First-principles data

ordered In1.5Ga0.5S2Te [#1]
functional: DFT-PBEsol
volume of the unit cell (10 atoms): 286.9 Å³

Th2Co7 [#194]
functional: DFT-r2SCAN
unit cell volume: 530.3 Å³
number of formula units Z: 4
volume per atom: 14.73 Å³

B1 burnt lime
functional: DFT (LDA)
conventional cell volume: 104.5 Å³
number of atoms in the cell: 8

SnWO5 [Cm]
functional: DFT-PBEsol
cell volume V (Z = 2): 196.5 Å³

silver antimony disulfide [#62]
functional: r2SCAN+rVV10
unit-cell volume (Z = 4): 371.8 Å³

cubic perovskite BaNbO3 [Pm-3m]
functional: OFR2
unit-cell volume (5 atoms): 67.86 Å³

ordered Y2Sn0.5Ge0.5Se [#10]
functional: DFT (LDA)
conventional cell volume (8 atoms): 193.9 Å³

Bi2CdS4 [#12]
functional: DFT-PBE
conventional cell volume: 720.2 Å³
number of formula units Z: 4
volume per atom: 25.72 Å³

BaPdAlGa [R3m]
functional: r2SCAN+SOC
unit cell volume (hexagonal axes): 305.1 Å³
number of formula units Z: 3

L10 FePt [P4/mmm]
functional: DFT-PBEsol
unit cell volume: 26.78 Å³
number of formula units Z: 1
volume per atom: 13.39 Å³

WMo2N3 [C2/m]
functional: DFT-PBE
volume of the conventional unit cell: 243.2 Å³
number of formula units Z: 4

ScCuAl4Ge2 [#166]
functional: DFT-r2SCAN
volume of the unit cell (hexagonal axes): 427.8 Å³
number of atoms in the cell: 24